compound, symmetry, functional, result
Ba2P7Br, "P2_1/m, No. 11", DFT (r2SCAN), net moment 0.00 μB/formula unit
BeGeN2, "Pna2_1, No. 33", r²SCAN+rVV10, magnetic moment 0.00 μB per formula unit
Sc2AgAl3, "P-6m2, No. 187", DFT (r2SCAN), magnetic moment per formula unit 0.00 μB
Mg3Mn2Ge2Te7, "P3m1, No. 156", DFT (r2SCAN), magnetic moment 0.00 μB/formula unit